Calculated properties

Pt3Si [C2/m] by r²SCAN → width of the hyperbolic energy window 0.00 eV, chroma C* 5, CIE L* 80, a* (+ red, − green) -1, CIE 1976 colour parameter b* 4, minimum plasma energy over polarizations 2.03 eV
C17H15N2O2 [Cc] by r2SCAN+rVV10 → E_hull 271 meV per atom, atomisation energy per atom 5.07 eV/atom, density ρ 1.46 g/cm^3
Zr6CuSe2 [P-62m] by r²SCAN → real part of the dielectric function at 633 nm 1.1, ε″(633 nm) 23
Sr4InO5 [I4] by r²SCAN → mean atoms-in-molecules (AIM) charge on Sr 1.54 e, mean atoms-in-molecules (AIM) charge on In 1.13 e, mean atoms-in-molecules (AIM) charge on O -1.46 e